DFT results

Q: What does GGA-PBEsol give for Lu3 S1 Sb2 (P$\bar{3}$m1, trigonal)?
A: The electrical resistivity at 300 K is 34.0 μΩ-cm.

Task: estimate the r²SCAN result for Ge1 Ni6 Si2 (P$\bar{6}$2m, hexagonal).
Answer: electrical resistivity at 300 K 13.9 μΩ-cm

Q: What does GGA-PBEsol give for Li1 P1 Pd1 (F$\bar{4}$3m, cubic)?
A: The electrical resistivity at 300 K is 15.0 μΩ-cm.

Task: estimate the r²SCAN result for Ti1 Zn1 (P4/mmm, tetragonal).
Answer: electrical resistivity at 300 K 23.5 μΩ-cm

Q: What does r²SCAN give for AuAg (P4/nmm)?
A: The electrical resistivity at 300 K is 2.9 μΩ-cm.

Task: estimate the r²SCAN result for Al1 Sn3 Zr5 (P6$_3$/mcm, hexagonal).
Answer: electrical resistivity at 300 K 69.0 μΩ-cm

Task: estimate the GGA-PBEsol result for ScAg5Si (P4/mmm).
Answer: electrical resistivity at 300 K 18.0 μΩ-cm

Task: estimate the r²SCAN result for Ho1 Ni1 Si2 (Cmcm, orthorhombic).
Answer: electrical resistivity at 300 K 18.0 μΩ-cm

Q: What does PBEsol with spin–orbit coupling give for Heusler MgNi$_2$Sb?
A: The electrical resistivity at 300 K is 20.0 μΩ-cm.

Task: estimate the GGA-PBEsol result for B1 Ni1 Rh2 Y1 (P4/mmm, tetragonal) (remark: doubtful).
Answer: electrical resistivity at 300 K 11.6 μΩ-cm

Q: What does r²SCAN give for C3 N3 Nb5 W1 (P3m1, trigonal)?
A: The electrical resistivity at 300 K is 32.0 μΩ-cm.

Q: What does r²SCAN give for Au3 Pt1 (Pmm2, orthorhombic)?
A: The electrical resistivity at 300 K is 4.8 μΩ-cm.

Q: What does r²SCAN give for TiNiSi4 (P4/mmm) (+1.6% biaxial strain in the (100) plane)?
A: The electrical resistivity at 300 K is 16.8 μΩ-cm.

Q: What does GGA-PBEsol give for Ag1 Sc1 Y2 (P4mm, tetragonal) (with the lattice vectors of Y$_2$ScZn)?
A: The electrical resistivity at 300 K is 69.7 μΩ-cm.

Q: What does r²SCAN give for Ir2 Si3 (P$\bar{3}$m1, trigonal)?
A: The electrical resistivity at 300 K is 22.2 μΩ-cm.

Q: What does r²SCAN give for La2Ni2SiP (P-6m2)?
A: The electrical resistivity at 300 K is 43.2 μΩ-cm.